Computed values

RbAgCdCl4 (#11)
functional: r2SCAN+rVV10 shifted to the HSE06 gap
static refractive index n(0): 1.75
ion-clamped dielectric constant: 3.07
589 nm refractive index: 1.78
long-wavelength birefringence: 0.045
birefringence Δn at 589 nm: 0.047
Abbe's number: 37

Sr4Ta3VO12 (#229)
functional: HSE06
computed spin-resolved band gap (one channel): 1.71 eV